DFT results

At the DFT-r2SCAN level, CoSb2-type RhP2 (temperature: 300 K) shows a lattice thermal conductivity within one 100 nm grain (a) of 16 W/(m K), a lattice thermal conductivity within one 100 nm grain (b) of 20 W/(m K) and a lattice thermal conductivity within one 100 nm grain (c) of 19 W/(m K).
According to DFT-r2SCAN, hexagonal Pr4NS3Cl3 [P63mc] (temperature: 300 K) has a lattice thermal conductivity within one 100 nm grain (a) of 0.48 W/(m K), a lattice thermal conductivity within one 100 nm grain (b) of 0.48 W/(m K) and a lattice thermal conductivity within one 100 nm grain (c) of 0.73 W/(m K).
At the DFT-r2SCAN level, monoclinic Ba2TaN3 [C2/c] (temperature: 300 K) shows a lattice thermal conductivity within one 100 nm grain (a) of 1.8 W/(m K), a lattice thermal conductivity within one 100 nm grain (b) of 1.2 W/(m K) and a lattice thermal conductivity within one 100 nm grain (c) of 1.3 W/(m K).
At the DFT-r2SCAN level, orthorhombic Mg2AlO2(BO3) [Pbam] (temperature: 600 K) shows a lattice thermal conductivity within one 100 nm grain (a) of 6.9 W/(m K), a lattice thermal conductivity within one 100 nm grain (b) of 5.2 W/(m K) and a lattice thermal conductivity within one 100 nm grain (c) of 12 W/(m K).
At the r2SCAN+U level, LiFeP2O7 [P21] (at 300 K) shows a lattice thermal conductivity within one 100 nm grain (a) of 3.1 W/(m K), a lattice thermal conductivity within one 100 nm grain (b) of 2.6 W/(m K) and a lattice thermal conductivity within one 100 nm grain (c) of 2.7 W/(m K).
At the r2SCAN+U level, monoclinic LiVP2O7 [P21] (temperature: 300 K) shows a lattice thermal conductivity within one 100 nm grain (a) of 4.0 W/(m K), a lattice thermal conductivity within one 100 nm grain (b) of 3.3 W/(m K) and a lattice thermal conductivity within one 100 nm grain (c) of 3.2 W/(m K).
At the r2SCAN+rVV10 level, hexagonal MoSeS [P-6m2] (temperature: 300 K) shows a lattice thermal conductivity within one 100 nm grain (a) of 29 W/(m K), a lattice thermal conductivity within one 100 nm grain (b) of 29 W/(m K) and a lattice thermal conductivity within one 100 nm grain (c) of 0.45 W/(m K).
According to DFT-r2SCAN, orthorhombic CrThS3 [Pnma] (temperature: 300 K) has a lattice thermal conductivity within one 100 nm grain (a) of 1.1 W/(m K), a lattice thermal conductivity within one 100 nm grain (b) of 1.6 W/(m K) and a lattice thermal conductivity within one 100 nm grain (c) of 0.98 W/(m K).